We ran GFN1-xTB (tight binding) on monoclinic ordered W0.25Mo0.75S0.75Se1.25 (space group Pm) (remark: doubtful: it relaxed to a cell whose proportions differ from the given one's by over 8%) and found that its unit-cell volume (12 atoms) is 226.1 Å³ and its volume per atom is 18.84 Å³.
We ran r2SCAN on HfTa2Co2CuInSn2 (space group Amm2) and found that its unit-cell volume is 302.2 Å³ and its number of atoms in the cell is 18.
When triclinic Co2Pd3Ni (space group P1) is calculated with PBEsol, the unit-cell volume is 76.44 Å³, the number of atoms in the cell is 6 and the volume per atom is 12.74 Å³.
We ran r2SCAN on hexagonal SrHgSn (space group P63mc) and found that its unit-cell volume (Z = 2) is 175.7 Å³ and its volume per atom is 29.29 Å³.
When monoclinic MoReS4 (space group P21/m) is calculated with rev-vdW-DF2, the unit-cell volume (12 atoms) is 217.3 Å³ and the volume per atom is 18.11 Å³.
We ran rVV10 on monoclinic SnI3 (space group C2/m) and found that its unit-cell volume (16 atoms) is 744.3 Å³.
We ran B3LYP on monoclinic Li(H2SeO3)(HSeO3) (space group Pc) (remark: it relaxed far from the starting structure) and found that its unit-cell volume (24 atoms) is 299.5 Å³.
We ran PBE on hexagonal GaNbC2 (space group P63mc) and found that its unit-cell volume (8 atoms) is 111.0 Å³ and its volume per atom is 13.88 Å³.
When tetragonal BaGaAlSe4 (space group I-4) is calculated with HSE06, the unit-cell volume (14 atoms) is 423.1 Å³.
When orthorhombic SnSrHf2O6 (space group Amm2) is calculated with r2SCAN, the unit-cell volume (20 atoms) is 283.3 Å³.
We ran MACE-MPA-0 (machine-learned potential) on rhombohedral ordered InAs0.375Sb0.625 (space group R3m) and found that its unit-cell volume (hexagonal axes) is 1617 Å³ and its number of atoms in the cell is 48.
We ran PBEsol on monoclinic ZnGeO3 (space group C2/c) and found that its unit-cell volume (40 atoms) is 447.0 Å³.
When cubic PtGe2 (space group Fm-3m) is calculated with r2SCAN, the unit-cell volume (Z = 4) is 217.7 Å³.
When orthorhombic RhNiCuAl3 (space group Cmcm) is calculated with PBEsol, the unit-cell volume (24 atoms) is 309.8 Å³ and the volume per atom is 12.91 Å³.
When monoclinic Ti2WAl2 (space group C2/m) is calculated with r2SCAN, the unit-cell volume is 159.3 Å³, the number of formula units Z is 2 and the volume per atom is 15.93 Å³.
When Sc2Zr3Te10 (space group C2/m) is calculated with PBE, the unit-cell volume is 944.7 Å³ and the number of formula units Z is 2.